Computed values

Calculations on SeO3 (P6_322) with PBEsol+D3(BJ) yield a unit-cell volume of 73.44 Å³ and a number of atoms in the cell of 8.

With r2SCAN+rVV10, we obtain for Zn2Ni2CoP2S2 (Pmm2) a unit-cell volume (9 atoms) of 145.3 Å³ and a volume per atom of 16.15 Å³.

Calculations on GaPSiTe (P3m1) with r2SCAN+D3(BJ) yield a unit-cell volume of 99.08 Å³ and a number of atoms in the cell of 4.

Calculations on Ag8Hf (I4/mmm) with MACE-MPA-0 (machine-learned potential) yield a unit-cell volume of 329.0 Å³ and a number of atoms in the cell of 18.